r²SCAN+rVV10 predicts that Cs3Sn2I2Cl5 (space group I4/mmm) has a V/N of 37.8 Å³/atom.
DFT (r2SCAN) gives Hf5Te4 (space group I4/m) a V/N of 24.2 Å³/atom.